| crystal | space group | method | total spin moment [μB/formula unit] |
|---|---|---|---|
| MnNi$_2$Bi | Pmna, orthorhombic | r²SCAN+rVV10 | 2.38 |